* V<sub>6</sub>Mg<sub>2</sub>Cu<sub>4</sub>O<sub>21</sub> in P1, no. 1: r²SCAN energy above hull 6 meV/atom, cohesive energy 5.41 eV/atom, density 3.57 g/cm³
* rhombohedral silver bismuth selenide in R-3m, no. 166: r²SCAN energy above hull 0.0 meV/atom, cohesive energy 2.87 eV/atom, density 7.93 g/cm³, formation energy with spin-orbit coupling -0.258 eV/atom [experiment: AgBiSe2 (P-3m1): density = 7.95 g/cm³ (300 K, X-ray density), formation enthalpy = -94.1 kJ/mol (298 K, EMF)]
* Ti<sub>6</sub>Sr<sub>2</sub>O<sub>11</sub>N<sub>2</sub> in Cm, no. 8: r²SCAN energy above hull 41 meV/atom, cohesive energy 6.53 eV/atom, density 4.22 g/cm³
* NbAc<sub>3</sub>O<sub>6</sub>Cl<sub>3</sub> in P2<sub>1</sub>/m, no. 11: r²SCAN energy above hull 21 meV/atom, cohesive energy 6.15 eV/atom, density 6.98 g/cm³, formation energy with spin-orbit coupling -3.224 eV/atom
* WCs<sub>2</sub>Br<sub>4</sub>F<sub>2</sub> in I4/mmm, no. 139: r²SCAN+U+rVV10 energy above hull 67 meV/atom, density 4.63 g/cm³
* Ca3Ti2O7 in Cmc21: r²SCAN energy above hull 11 meV/atom, cohesive energy 6.36 eV/atom, density 3.81 g/cm³ [experiment: density = 3.75 g/cm³ (annealed at 1200 C)]
* CoLi<sub>2</sub>Rb<sub>2</sub>O<sub>4</sub> in P-1, no. 2: r²SCAN+U energy above hull 0.0 meV/atom, density 3.82 g/cm³
* CICl<sub>2</sub>F<sub>3</sub> in Cmce, no. 64: r²SCAN+rVV10 energy above hull 149 meV/atom, cohesive energy 3.14 eV/atom, density 3.11 g/cm³, formation energy with spin-orbit coupling -1.078 eV/atom
* NbSeBr<sub>3</sub> in P2/c, no. 13: r²SCAN+rVV10 energy above hull 0.0 meV/atom, cohesive energy 3.77 eV/atom, density 4.83 g/cm³
* Ca3WN4 in Pmn21: r²SCAN energy above hull 0.0 meV/atom, cohesive energy 5.45 eV/atom, density 4.54 g/cm³, formation energy with spin-orbit coupling -1.272 eV/atom
* nickel cobalt pyrophosphate (NiCoP<sub>2</sub>O<sub>7</sub>) in C2, no. 5: r²SCAN+U energy above hull 10 meV/atom, density 4.12 g/cm³
* ReCa<sub>2</sub>Na<sub>2</sub>O<sub>6</sub> in C2/m, no. 12: r²SCAN energy above hull 82 meV/atom, cohesive energy 5.14 eV/atom, density 4.39 g/cm³, formation energy with spin-orbit coupling -2.332 eV/atom
* PaOSeCl in R3m, no. 160: r²SCAN+rVV10 energy above hull 0.0 meV/atom, cohesive energy 6.01 eV/atom, density 6.90 g/cm³, formation energy with spin-orbit coupling -2.594 eV/atom
* CoGa2TiO6 in R3: r²SCAN+U energy above hull 63 meV/atom, density 5.68 g/cm³
* CrVO2Cl2 in Pmm2: r²SCAN+U+rVV10 energy above hull 20 meV/atom, density 3.54 g/cm³
* LiBa2LaTe4 in P2/m: r²SCAN+rVV10 energy above hull 73 meV/atom, cohesive energy 4.34 eV/atom, density 5.15 g/cm³, formation energy with spin-orbit coupling -1.794 eV/atom
* Ba<sub>2</sub>La<sub>3</sub>Cu<sub>2</sub>CmO<sub>10</sub> in Amm2, no. 38: r²SCAN energy above hull 2 meV/atom, cohesive energy 5.96 eV/atom, density 7.53 g/cm³, net moment 5 μB per formula unit, formation energy with spin-orbit coupling -2.856 eV/atom
* La3Tc2O10 in C2/m: r²SCAN energy above hull 3 meV/atom, cohesive energy 6.26 eV/atom, density 6.46 g/cm³
* rhombohedral CsPuBr6 in R-3m: r²SCAN+U energy above hull 96 meV/atom, density 4.57 g/cm³
* AgGeF<sub>5</sub> in C2/c, no. 15: r²SCAN energy above hull 18 meV/atom, cohesive energy 3.82 eV/atom, density 4.61 g/cm³
* Fe<sub>3</sub>Cs<sub>4</sub>F<sub>10</sub> in Cmce, no. 64: r²SCAN+U energy above hull 8 meV/atom, density 4.58 g/cm³
* Cs<sub>2</sub>GeI<sub>2</sub>Br<sub>2</sub> in I4/mmm, no. 139: r²SCAN+rVV10 energy above hull 0.0 meV/atom, cohesive energy 2.97 eV/atom, density 4.36 g/cm³, formation energy with spin-orbit coupling -1.324 eV/atom
* Tl3La2NpTe6 in C2/m: r²SCAN+rVV10 energy above hull 1 meV/atom, cohesive energy 4.17 eV/atom, density 7.12 g/cm³, formation energy with spin-orbit coupling -1.164 eV/atom
* Eu<sub>2</sub>O<sub>5</sub>C in Cmcm, no. 63: r²SCAN energy above hull 0.0 meV/atom, cohesive energy 5.91 eV/atom, density 6.38 g/cm³
* Nd<sub>2</sub>ONCl in P3m1, no. 156: r²SCAN (remark: 4f levels left out) energy above hull 0.0 meV/atom, density 5.92 g/cm³
* CaLiNaCl<sub>4</sub> in Imma, no. 74: r²SCAN+rVV10 energy above hull 24 meV/atom, cohesive energy 3.86 eV/atom, density 2.10 g/cm³
* K<sub>3</sub>TiO<sub>3</sub>NH<sub>2</sub> in P-1, no. 2: r²SCAN energy above hull 20 meV/atom, cohesive energy 4.26 eV/atom, density 2.48 g/cm³
* C10H8N2O8Se2V2 in P-1: r²SCAN+rVV10 energy above hull 292 meV/atom, cohesive energy 5.12 eV/atom, density 2.56 g/cm³
* RbK2O(NO2) in I4cm: r²SCAN energy above hull 35 meV/atom, cohesive energy 3.30 eV/atom, density 2.63 g/cm³
* LiCrAs2O7 in C2: r²SCAN+U energy above hull 0.0 meV/atom, density 4.25 g/cm³
* TaThLaN<sub>4</sub> in I4mm, no. 107: r²SCAN energy above hull 11 meV/atom, cohesive energy 6.95 eV/atom, density 9.82 g/cm³, formation energy with spin-orbit coupling -1.664 eV/atom
* Cs<sub>2</sub>Si<sub>2</sub>Se<sub>5</sub> in C2/c, no. 15: r²SCAN+rVV10 energy above hull 0.0 meV/atom, cohesive energy 3.75 eV/atom, density 3.92 g/cm³